First-principles data

Crystal & Space group & Method & Remark & Result \\
\hline
MgZrSb & P4/nmm & r2SCAN & metallic, and in good metals electrons carry most of the heat & carrier thermal conductivity at 300 K according to the Wiedemann–Franz law 49 W/m-K; Pugh's ductility index (B/G) 1.73; speed of sound (longitudinal) 4.84 km/s; transverse wave speed c_T 2.77 km/s; mean sound velocity v_m 3.07 km/s; Θ_D 321 K; κ_min 0.71 W/m-K \\
amorphous hafnium silicon oxynitride (Hf0.8Si0.2O0.839N0.774) & - & r2SCAN & a learned potential made the glass & low-frequency dielectric constant 20.849 \\
GaN covered by a-Zr0.8Nb0.2O2.1 & - & r2SCAN with hybrid band edges & a learned potential made the glass & valence band offset (barrier for holes) 0.998 eV \\
MgNa6Br8 & Fm-3m, #225 & r2SCAN+rVV10 & - & Bader partial charge averaged over Na sites 0.87 e; Bader partial charge averaged over Mg sites 1.72 e; Bader partial charge averaged over Br sites -0.87 e \\